DFT results

| Compound | Theory | Remark | Binding energy [meV/Å²] | Spacing [Å] |
|---|---|---|---|---|
| MoSTe/hafnium diselenide vdW heterojunction | r2SCAN+rVV10 | unreliable, as it has next to no gap | 16.04 | 3.695 |